[r2SCAN] PdRhTa (Cmcm): zz component of the Ta electric-field-gradient tensor in its principal axis system = -4.45 ×10²¹ V/m², Ta quadrupolar asymmetry parameter η_Q = 0.49, modulus of the tantalum nuclear quadrupole coupling e²Qq/h = 341 MHz, frequency of the uppermost Ta NQR line = 71.3 MHz, zz component of the Rh electric-field-gradient tensor in its principal axis system = 10.5 ×10²¹ V/m², Rh quadrupolar asymmetry parameter η_Q = 0.13
[r2SCAN] LaLiSbH (P4/nmm): zz component of the Li electric-field-gradient tensor in its principal axis system = -0.037 ×10²¹ V/m², Li quadrupolar asymmetry parameter η_Q = 0.00, modulus of the lithium nuclear quadrupole coupling e²Qq/h = 0.036 MHz, frequency of the uppermost Li NQR line = 0.018 MHz, zz component of the La electric-field-gradient tensor in its principal axis system = 7.72 ×10²¹ V/m², La quadrupolar asymmetry parameter η_Q = 0.00
[r2SCAN] Al₂Ag₂MgCa (P-3m1): zz component of the Ca electric-field-gradient tensor in its principal axis system = -1.16 ×10²¹ V/m², Ca quadrupolar asymmetry parameter η_Q = 0.00, modulus of the calcium nuclear quadrupole coupling e²Qq/h = 1.15 MHz, frequency of the uppermost Ca NQR line = 0.245 MHz, zz component of the Mg electric-field-gradient tensor in its principal axis system = 0.47 ×10²¹ V/m², Mg quadrupolar asymmetry parameter η_Q = 0.00
[r2SCAN] SrAgTeF (P4/nmm): zz component of the Te electric-field-gradient tensor in its principal axis system = 13.5 ×10²¹ V/m², Te quadrupolar asymmetry parameter η_Q = 0.00, zz component of the F electric-field-gradient tensor in its principal axis system = -0.72 ×10²¹ V/m², F quadrupolar asymmetry parameter η_Q = 0.00
[r2SCAN] lanthanum digermanide (Cmmm): zz component of the La electric-field-gradient tensor in its principal axis system = -5.83 ×10²¹ V/m², La quadrupolar asymmetry parameter η_Q = 0.91, modulus of the lanthanum nuclear quadrupole coupling e²Qq/h = 29.0 MHz, frequency of the uppermost La NQR line = 5.67 MHz, zz component of the Ge electric-field-gradient tensor in its principal axis system = -9.41 ×10²¹ V/m², Ge quadrupolar asymmetry parameter η_Q = 0.89
[r2SCAN] AlCuLa₂ (P2₁/m): zz component of the Cu electric-field-gradient tensor in its principal axis system = 7.27 ×10²¹ V/m², Cu quadrupolar asymmetry parameter η_Q = 0.45, modulus of the copper nuclear quadrupole coupling e²Qq/h = 38.7 MHz, frequency of the uppermost Cu NQR line = 20.0 MHz, zz component of the Al electric-field-gradient tensor in its principal axis system = -1.52 ×10²¹ V/m², Al quadrupolar asymmetry parameter η_Q = 0.46
[r2SCAN] Sn₂Ga₃RhSc₃ (P-62m): zz component of the Sc electric-field-gradient tensor in its principal axis system = 0.96 ×10²¹ V/m², Sc quadrupolar asymmetry parameter η_Q = 0.78, modulus of the scandium nuclear quadrupole coupling e²Qq/h = 5.11 MHz, frequency of the uppermost Sc NQR line = 1.02 MHz, zz component of the Rh electric-field-gradient tensor in its principal axis system = 2.13 ×10²¹ V/m², Rh quadrupolar asymmetry parameter η_Q = 0.00
[r2SCAN] Zn₂TaTi₃ (Pmmm): zz component of the Ta electric-field-gradient tensor in its principal axis system = 13.0 ×10²¹ V/m², Ta quadrupolar asymmetry parameter η_Q = 0.16, modulus of the tantalum nuclear quadrupole coupling e²Qq/h = 1000 MHz, frequency of the uppermost Ta NQR line = 214 MHz, zz component of the Zn electric-field-gradient tensor in its principal axis system = 2.77 ×10²¹ V/m², Zn quadrupolar asymmetry parameter η_Q = 0.52
[r2SCAN] Hf₆O (P-31m): zz component of the Hf electric-field-gradient tensor in its principal axis system = -7.04 ×10²¹ V/m², Hf quadrupolar asymmetry parameter η_Q = 0.93, modulus of the hafnium nuclear quadrupole coupling e²Qq/h = 574 MHz, frequency of the uppermost Hf NQR line = 112 MHz, zz component of the O electric-field-gradient tensor in its principal axis system = -0.23 ×10²¹ V/m², O quadrupolar asymmetry parameter η_Q = 0.00
[r2SCAN] NiRhCu (P21/m): zz component of the Ni electric-field-gradient tensor in its principal axis system = -2.32 ×10²¹ V/m², Ni quadrupolar asymmetry parameter η_Q = 0.61, modulus of the nickel nuclear quadrupole coupling e²Qq/h = 9.11 MHz, frequency of the uppermost Ni NQR line = 4.82 MHz, zz component of the Rh electric-field-gradient tensor in its principal axis system = -1.91 ×10²¹ V/m², Rh quadrupolar asymmetry parameter η_Q = 0.16
[r2SCAN] Bi2PdO4 (Pbca): zz component of the Bi electric-field-gradient tensor in its principal axis system = -56.0 ×10²¹ V/m², Bi quadrupolar asymmetry parameter η_Q = 0.22, modulus of the bismuth nuclear quadrupole coupling e²Qq/h = 571 MHz, frequency of the uppermost Bi NQR line = 94.8 MHz
[r2SCAN] In₄PtRhSr₂ (Amm2): zz component of the Rh electric-field-gradient tensor in its principal axis system = 6.12 ×10²¹ V/m²
[r2SCAN] BiAgO₂ (C2/m): zz component of the Bi electric-field-gradient tensor in its principal axis system = -42.8 ×10²¹ V/m², Bi quadrupolar asymmetry parameter η_Q = 0.41, modulus of the bismuth nuclear quadrupole coupling e²Qq/h = 437 MHz, frequency of the uppermost Bi NQR line = 71.8 MHz
[r2SCAN+rVV10] Na2Mg3SnAs4 (Cm): zz component of the Sn electric-field-gradient tensor in its principal axis system = -6.98 ×10²¹ V/m², Sn quadrupolar asymmetry parameter η_Q = 0.92
[r2SCAN+U] NpSc₆O₁₂ (R-3): zz component of the Sc electric-field-gradient tensor in its principal axis system = -4.04 ×10²¹ V/m², Sc quadrupolar asymmetry parameter η_Q = 0.66, modulus of the scandium nuclear quadrupole coupling e²Qq/h = 21.5 MHz, frequency of the uppermost Sc NQR line = 4.39 MHz
[r2SCAN] PtWNb₆ (I4/mmm): zz component of the W electric-field-gradient tensor in its principal axis system = -39.9 ×10²¹ V/m², W quadrupolar asymmetry parameter η_Q = 0.00
[r2SCAN] PtRh (Pmmn): zz component of the Rh electric-field-gradient tensor in its principal axis system = -0.71 ×10²¹ V/m²
[r2SCAN] PdHf₂H₂ (I4/mmm): zz component of the Pd electric-field-gradient tensor in its principal axis system = -5.51 ×10²¹ V/m², Pd quadrupolar asymmetry parameter η_Q = 0.00, modulus of the palladium nuclear quadrupole coupling e²Qq/h = 87.9 MHz, frequency of the uppermost Pd NQR line = 26.4 MHz, zz component of the H electric-field-gradient tensor in its principal axis system = 0.06 ×10²¹ V/m², H quadrupolar asymmetry parameter η_Q = 0.00
[r2SCAN] CaZn2(PO4)2 (P-1): zz component of the Ca electric-field-gradient tensor in its principal axis system = -1.92 ×10²¹ V/m², Ca quadrupolar asymmetry parameter η_Q = 0.99, modulus of the calcium nuclear quadrupole coupling e²Qq/h = 1.89 MHz, frequency of the uppermost Ca NQR line = 0.362 MHz
[r2SCAN+rVV10] VPbO₃Cl (Pnma): zz component of the Pb electric-field-gradient tensor in its principal axis system = -4.96 ×10²¹ V/m², Pb quadrupolar asymmetry parameter η_Q = 0.25, zz component of the V electric-field-gradient tensor in its principal axis system = 2.23 ×10²¹ V/m², V quadrupolar asymmetry parameter η_Q = 0.26, modulus of the vanadium nuclear quadrupole coupling e²Qq/h = 2.80 MHz, frequency of the uppermost V NQR line = 0.597 MHz
[r2SCAN+rVV10] AlKCs₂P₂ (Ibam): zz component of the Cs electric-field-gradient tensor in its principal axis system = -9.56 ×10²¹ V/m², Cs quadrupolar asymmetry parameter η_Q = 0.98, modulus of the cesium nuclear quadrupole coupling e²Qq/h = 0.793 MHz, frequency of the uppermost Cs NQR line = 0.152 MHz, zz component of the K electric-field-gradient tensor in its principal axis system = -4.67 ×10²¹ V/m², K quadrupolar asymmetry parameter η_Q = 0.32
[r2SCAN] Ga₃ZnSr (I-4m2): zz component of the Sr electric-field-gradient tensor in its principal axis system = 2.26 ×10²¹ V/m², Sr quadrupolar asymmetry parameter η_Q = 0.00, modulus of the strontium nuclear quadrupole coupling e²Qq/h = 16.7 MHz, frequency of the uppermost Sr NQR line = 2.78 MHz, zz component of the Zn electric-field-gradient tensor in its principal axis system = -4.29 ×10²¹ V/m², Zn quadrupolar asymmetry parameter η_Q = 0.00
[r2SCAN] Sn₂AgY (P4/mmm): zz component of the Y electric-field-gradient tensor in its principal axis system = 0.08 ×10²¹ V/m², Y quadrupolar asymmetry parameter η_Q = 0.00, zz component of the Ag electric-field-gradient tensor in its principal axis system = 0.91 ×10²¹ V/m², Ag quadrupolar asymmetry parameter η_Q = 0.00, zz component of the Sn electric-field-gradient tensor in its principal axis system = 20.6 ×10²¹ V/m², Sn quadrupolar asymmetry parameter η_Q = 0.56
[r2SCAN] Al₂Cu₉La (I4₁/amd): zz component of the La electric-field-gradient tensor in its principal axis system = 1.01 ×10²¹ V/m², La quadrupolar asymmetry parameter η_Q = 0.00, modulus of the lanthanum nuclear quadrupole coupling e²Qq/h = 5.05 MHz, frequency of the uppermost La NQR line = 1.08 MHz, zz component of the Al electric-field-gradient tensor in its principal axis system = 1.35 ×10²¹ V/m², Al quadrupolar asymmetry parameter η_Q = 0.86